First-principles data

crystal	symmetry	method	unit cell volume [Å³]	number of formula units Z	volume per atom [Å³]
SrPbAlNbO$_6$	F$\bar{4}$3m	r2SCAN	478.0	4	11.95